| Formula | Space group | Theory | net magnetization [Bohr magnetons per atom] |
|---|---|---|---|
| Na2PuSnCl8 | P2/m | r2SCAN+rVV10 | 0.00 |